Computed values

Q: What does HSE06 hybrid DFT give for the Hf-Fe-Al compound HfFe₂Al in Fm-3m, #225 (ε_[110] = -2%, uniaxial)?
A: The largest on-site spin moment is 0.728 Bohr magnetons.

Q: What does GGA-PBEsol give for CaLaPt2As2 in P-3m1 (remark: without LO-TO splitting)?
A: The highest optical phonon frequency at Γ is 224 1/cm.

Q: What does r2SCAN+rVV10 give for C₃₂H₁₆Cl₂N₈Sn in P-1, #2?
A: The 2p-projected electron count per N site in the occupied bands is 3.6, the normalized first moment of the occupied N 2p projected density of states about the VBM is -5.03 eV, the 1s-projected electron count per H site in the occupied bands is 0.7, the normalized first moment of the occupied H 1s projected density of states about the VBM is -6.32 eV, the 3p-projected electron count per Cl site in the occupied bands is 5.6 and the normalized first moment of the occupied Cl 3p projected density of states about the VBM is -2.23 eV.

Task: estimate the r2SCAN+rVV10 result for a TaTe₄(100)/monoclinic ZrO₂(11-1) junction.
Answer: shortest distance across the interface 3.13 Å and potential step due to the interface dipole -0.505 eV

Q: What does r2SCAN meta-GGA give for Zr₂InS (zirconium indium sulfide) in R3m, #160?
A: The D(E_F) is 0.55 per eV per atom.

Q: What does HSE06 hybrid DFT give for YTeO3(NO3) in Cmce?
A: The theoretical minimum direct band gap is 4.21 eV, the theoretical electronic band gap E_g with SOC included is 4.21 eV and the theoretical minimum direct band gap with spin-orbit coupling is 4.21 eV.

Task: estimate the r2SCAN meta-GGA result for Cd3BeO4 in Pmn21.
Answer: rms atomic displacement of cadmium per Cartesian direction at 0 K 0.041 Å, rms atomic displacement of beryllium per Cartesian direction at 0 K 0.061 Å and rms atomic displacement of oxygen per Cartesian direction at 0 K 0.056 Å

Q: What does r2SCAN+U give for SrAmVO₄ (strontium americium vanadium oxide) in I4mm, #107?
A: The unscreened Drude plasma frequency ħω_p is 1.34 eV, the lowest bare plasma energy over all polarisations is 0.30 eV, the energy of the lowest-lying plasmon is 1.65 eV, the width of the transparency window above the plasmon is 1.53 eV, the absorptance averaged over the solar spectrum in the opaque limit is 74 % and the light transmittance τ_v of a 10 nm layer is 96 %.